When IrCr2AsO8 (Cmmm) is calculated with MACE-MPA-0 (machine-learned potential), the lowest optical phonon at the zone centre (negative if imaginary) is 113.0 cm⁻¹.
As measured, Lu2Si2O7 (C2/m) has a refractive index of 1.74 (Ce-doped). We ran DFT (PBEsol) on Lu2Si2O7 (P21/c) and found that its lowest optical phonon at the zone centre (negative if imaginary) is 54.61 cm⁻¹, its mean electronic relative permittivity is 3.365 and its long-wavelength refractive index (mean over directions) is 1.834.
We ran DFT (PBEsol) on Cs2GaScO4 (No. 10) and found that its lowest optical phonon at the zone centre (negative if imaginary) is 19.12 cm⁻¹, its mean electronic relative permittivity is 4.782 and its long-wavelength refractive index (mean over directions) is 2.187.
When Sr4ZnAu (No. 123) is calculated with HSE06 hybrid DFT, the lowest optical phonon at the zone centre (negative if imaginary) is 16.84 cm⁻¹.
When IrPt3Rh4 (No. 166) (P = 4.5 GPa) is calculated with DFT (PBEsol), the lowest optical phonon at the zone centre (negative if imaginary) is 108.9 cm⁻¹.
When YPb2 (No. 63) (biaxially strained by +1.5% in the (100) plane) is calculated with r2SCAN meta-GGA, the lowest optical phonon at the zone centre (negative if imaginary) is 29.02 cm⁻¹.
We ran r2SCAN meta-GGA on Al5N2P3 (No. 160) and found that its lowest optical phonon at the zone centre (negative if imaginary) is 77.97 cm⁻¹, its mean lattice thermal conductivity at 300 K is 9.686 W/(m K), its lattice thermal conductivity across the c axis at 300 K is 9.843 W/(m K) and its mean lattice thermal conductivity at 300 K with a single isotope of each element is 9.686 W/(m K).
When MoSi2-type Au2Al (biaxially strained by +1% in the (001) plane) is calculated with DFT (PBEsol), the lowest optical phonon at the zone centre (negative if imaginary) is 93.18 cm⁻¹.
We ran r2SCAN meta-GGA on Mg3Ir2Cu (No. 65) and found that its lowest optical phonon at the zone centre (negative if imaginary) is 66.05 cm⁻¹.
When CsMoSeO6 (No. 149) is calculated with MACE-MPA-0 (machine-learned potential), the lowest optical phonon at the zone centre (negative if imaginary) is -51.49 cm⁻¹.
We ran r2SCAN meta-GGA on BaAu2SiO3Se (P1) and found that its lowest optical phonon at the zone centre (negative if imaginary) is 40.98 cm⁻¹, its mean electronic relative permittivity is 5.393 and its long-wavelength refractive index (mean over directions) is 2.322.
We ran r2SCAN+D3(BJ) on C24H12Cl4N4O2S8 (No. 2) (P = 2 GPa) and found that its lowest optical phonon at the zone centre (negative if imaginary) is 48.87 cm⁻¹.
When Al3P2As (No. 115) (P = 3 GPa) is calculated with DFT (PBEsol), the lowest optical phonon at the zone centre (negative if imaginary) is 71.96 cm⁻¹, the mean lattice thermal conductivity at 300 K is 33.02 W/(m K), the lattice thermal conductivity across the c axis at 300 K is 38.60 W/(m K), the lattice thermal conductivity along the c axis at 300 K is 21.85 W/(m K) and the mean lattice thermal conductivity at 300 K with a single isotope of each element is 33.02 W/(m K).
When Ti5Ru (No. 65) is calculated with r2SCAN meta-GGA, the lowest optical phonon at the zone centre (negative if imaginary) is 120.8 cm⁻¹.
We ran DFT (PBEsol) on HgBe2S2Se (No. 160) and found that its lowest optical phonon at the zone centre (negative if imaginary) is 34.16 cm⁻¹.
We ran HISS on WMoIrCo (No. 47) and found that its lowest optical phonon at the zone centre (negative if imaginary) is 128.5 cm⁻¹.
We ran HSE06 hybrid DFT on In3Al3Sb2As4 (No. 156) (biaxially strained by -2% in the (11-20) plane) and found that its lowest optical phonon at the zone centre (negative if imaginary) is 30.49 cm⁻¹.
We ran PET-OMat-S (machine-learned potential) on V5Ni (No. 65) (P = 4.5 GPa) and found that its lowest optical phonon at the zone centre (negative if imaginary) is 148.1 cm⁻¹.
When gamma-CuTi-type TiAg (shear strain of +3.6% between the [100] and [001] directions) is calculated with r2SCAN meta-GGA, the lowest optical phonon at the zone centre (negative if imaginary) is 87.61 cm⁻¹.
We ran PET-OMat-S (machine-learned potential) on TaAgAl2 (No. 123) and found that its lowest optical phonon at the zone centre (negative if imaginary) is 46.48 cm⁻¹.
When Ga3NAs2 (No. 119) is calculated with DFT (PBEsol), the lowest optical phonon at the zone centre (negative if imaginary) is 64.11 cm⁻¹.
When Ca2HfZrSbP3 (No. 6) (P = 4 GPa) is calculated with PET-MAD-S 1.6 (machine-learned potential), the lowest optical phonon at the zone centre (negative if imaginary) is 72.91 cm⁻¹.
When HfTiGe2O8 (I-4) (at 8 GPa) is calculated with DFT (PBEsol), the lowest optical phonon at the zone centre (negative if imaginary) is 140.3 cm⁻¹, the mean electronic relative permittivity is 5.609, the long-wavelength refractive index (mean over directions) is 2.368 and the birefringence (extraordinary less ordinary index) is -0.088.
We ran SevenNet-l3i5 (machine-learned potential) on LuRu3B (No. 221) and found that its lowest optical phonon at the zone centre (negative if imaginary) is -54.85 cm⁻¹.